hexagonal InGaO3 [P63/mmc], Ga vacancy, in the growth that favours it most / r2SCAN with HSE06 band edges / formation energy with Fermi level at valence band top (charge -3) 12.19 eV
Sr$_{4}$SbBiO [No. 107] / r2SCAN+D3(BJ) (remark: doubtful: it includes the strain energy of another functional's geometry) / formation energy -1.8 eV per atom